Task: estimate the HSE06 result for BaGa2PbO6 (No. 148).
Answer: theoretical bandgap 3.8 eV

Task: estimate the HISS result for a (010)-oriented surface of caesium selenide (No. 43) (thickness t = 19.2 Å).
Answer: theoretical bandgap 2.6 eV

Q: What does r2SCAN give for KAl(CO3)(OH)2 (Cmcm)?
A: The theoretical bandgap is 6.0 eV.

Task: estimate the HSE06 result for AuAlS2 (No. 84).
Answer: theoretical bandgap 4.5 eV

Q: What does r2SCAN+rVV10 give for CuScTe2 (No. 113)?
A: The theoretical bandgap is 0.5 eV.

Q: What does GLLB-SC give for Ca2CdSe2F2 (No. 115)?
A: The theoretical bandgap is 3.6 eV.

Task: estimate the evGW@r2SCAN result for Y2CN2O2 (No. 194).
Answer: theoretical bandgap 5.8 eV

Q: What does r2SCAN give for RuZn5 (No. 71)?
A: The theoretical bandgap is 0.0 eV.

Q: What does PBE0 give for LiSc2BiO6 (No. 146) (R3-type order, 25% pairs of dissimilar atoms)?
A: The theoretical bandgap is 4.6 eV.

Task: estimate the GW (G0W0@r2SCAN) result for Ba2LaRuO6 (No. 148) (+1% axial strain in the [0001] direction).
Answer: theoretical bandgap 1.9 eV

Q: What does r2SCAN+SOC give for Sc2HfN3 (No. 71)?
A: The theoretical bandgap is 0.0 eV.

Q: What does HSEsol give for molybdite (molybdenum(VI) oxide)?
A: The theoretical bandgap is 3.3 eV.
Experimentally, it has a band gap of 2.9 eV.

Task: estimate the HSE06 result for Ce2USe3S3 (No. 189).
Answer: theoretical bandgap 0.0 eV

Q: What does r2SCAN+rVV10 give for HgSbAs (No. 156)?
A: The theoretical bandgap is 0.0 eV.

Q: What does PBEsol give for Ag6Ge2O7 (No. 4) (-1% axial strain in the [001] direction) (remark: doubtful: the gap is so narrow that the bands may be crossed or inverted)?
A: The theoretical bandgap is 0.0 eV.

Q: What does HSE06 give for CsAgO (No. 139)?
A: The theoretical bandgap is 2.7 eV.